[PBEsol] Zr5TaPd2Zn4 (I4/mmm) (remark: doubtful: the cell and its end members may not have kept one structure): energy relative to the composition-weighted average of Zr3PdZn2 and Ta3PdZn2 in their P4/mmm forms = 4.789 meV atom⁻¹